Na2Si3O7·H2O [P21/c], 2p3/2 core orbital of silicon by HSE06 → EB referred to the valence-band maximum (VBM) 99.16 eV
As6Ga2In4Sr3 [P63mc], (10-11) surface by r2SCAN (remark: may be polar) → specific surface energy 0.71 J/m^2